Simulation summary

CdV2O6 [C2/m] by r2SCAN => main Raman peak position 984 cm-1, percent of the area under the Raman spectrum due to the strongest band 21, Raman efficiency (strongest line) 760 ×10⁻⁹ per cm per sr, combined scattering efficiency of all Raman-active modes 3500 ×10⁻⁹ per cm per sr, mean optical dielectric constant 4.34
Al₂InP₃ [Cc, #9] by r2SCAN => main Raman peak position 308 cm-1, percent of the area under the Raman spectrum due to the strongest band 31, Raman efficiency (strongest line) 520 ×10⁻⁹ per cm per sr, combined scattering efficiency of all Raman-active modes 1700 ×10⁻⁹ per cm per sr, mean optical dielectric constant 8.02
scandium metaphosphate (ScP₃O₉) [Cc, #9] by r2SCAN => main Raman peak position 1224 cm-1, percent of the area under the Raman spectrum due to the strongest band 12, Raman efficiency (strongest line) 28 ×10⁻⁹ per cm per sr, combined scattering efficiency of all Raman-active modes 230 ×10⁻⁹ per cm per sr, mean optical dielectric constant 2.62
VNa₃OS₃ [Cmc2₁, #36] by r2SCAN => main Raman peak position 435 cm-1, percent of the area under the Raman spectrum due to the strongest band 28, Raman efficiency (strongest line) 550 ×10⁻⁹ per cm per sr, combined scattering efficiency of all Raman-active modes 2000 ×10⁻⁹ per cm per sr, mean optical dielectric constant 3.83